Computed values

crystal & space group & functional & ρ(300 K) [μΩ·cm] \\
\hline
tetragonal TaTi$_{3}$CN$_{3}$ & P4mm, #99 & DFT (PBEsol) & 21.1 \\